compound	space group	theory	calculated absorption threshold measured from the band-gap energy [eV]	photon energy at which the direct absorption coefficient reaches 10 μm⁻¹ [eV]	direct absorption coefficient at 589 nm [per μm]	limiting efficiency of a 0.5-micrometre-thick solar cell based on the direct absorption spectrum [%]
C10H8N4O2	P-1	r²SCAN+rVV10 shifted to the HSE06 gap	0.00	2.95	0.00	3.9